Compound	Space group	Functional	Strongest Raman line [cm-1]	Strongest Raman line percent of area	Strongest Raman line efficiency [×10⁻⁹ per cm per sr]	Total Raman efficiency [×10⁻⁹ per cm per sr]	Mean electronic permittivity	expt.
chalcopyrite copper thiogallate	-	DFT (r2SCAN)	310	62	5600	9200	7.43	electronic permittivity 6.15 (chalcopyrite)
Li2SiF6	P321	DFT (r2SCAN)	662	62	14	22	1.93	-
zinc dihydroxide (Zn(OH)<sub>2</sub>)	P2<sub>1</sub>2<sub>1</sub>2<sub>1</sub>	DFT (r2SCAN)	3255	44	170	390	2.59	-
Y6MgSi2S14	P3	DFT (r2SCAN)	403	28	360	1300	6.39	-